Computed values

r2SCAN meta-GGA predicts that Ru2SnY3 (P4/mmm) has a convex hull distance ΔE_hull of 87 meV/atom, a cohesive energy per atom of 5.18 eV/atom, a density of states at the Fermi level of 0.40 per eV per atom, an unrenormalised electronic heat capacity coefficient of 5.70 mJ/(mol K²), a density ρ of 7.44 g/cm^3 and a formation energy with SOC of -0.476 eV/atom.
r2SCAN meta-GGA gives Ni5Ga4Al (P4/mmm) a convex hull distance ΔE_hull of 31 meV/atom, a cohesive energy per atom of 4.25 eV/atom, a density of states at the Fermi level of 0.40 per eV per atom, an unrenormalised electronic heat capacity coefficient of 9.5 mJ/(mol K²) and a density ρ of 8.38 g/cm^3.
r2SCAN meta-GGA gives L10 Ni2FeGa (I4/mmm) a convex hull distance ΔE_hull of 24 meV/atom, a cohesive energy per atom of 4.44 eV/atom, a density of states at the Fermi level of 1.09 per eV per atom, an unrenormalised electronic heat capacity coefficient of 10.24 mJ/(mol K²) and a density ρ of 8.65 g/cm^3.
r2SCAN+rVV10 gives Ca5OSb3 (I4/mcm) a convex hull distance ΔE_hull of 32 meV/atom, a cohesive energy per atom of 4.15 eV/atom, a density of states at the Fermi level of 0.33 per eV per atom, an unrenormalised electronic heat capacity coefficient of 6.93 mJ/(mol K²), a density ρ of 4.01 g/cm^3 and a formation energy with SOC of -1.674 eV/atom.